Compound & Space group & Method & Remark & Result & experiment \\
\hline
KCe2CuSe4 & Cmcm, #63 & r2SCAN+rVV10 & - & quadrupole coupling size (Cu) 9.61 MHz; highest NQR line (Cu) 5.52 MHz & - \\
wurtzite InSb & P63mc & HSE & doubtful: the gap is so narrow that the bands may be crossed or inverted & theoretical band gap 0.09 eV & InSb (zincblende, F-43m): band gap 0.18 eV (298 K) \\